First-principles data

Calculations on ScAgZn2 [Fm-3m] with MS0 yield a volume of the unit cell of 260.8 Å³ and a number of formula units Z of 4.
Calculations on Ta$_2$TiZr [F$\bar{4}$3m, cubic] with DFT-r2SCAN yield a unit cell volume of 305.4 Å³ and a number of atoms in the cell of 16.
With WC, we obtain for Al$_3$PAs$_2$ [P3m1, trigonal] a cell volume of 132.6 Å³ and a number of atoms in the cell of 6.
Calculations on InTlO$_3$ [R$\bar{3}$, rhombohedral] with DFT-r2SCAN yield a volume of the unit cell (hexagonal axes) of 406.5 Å³ and a number of atoms in the cell of 30.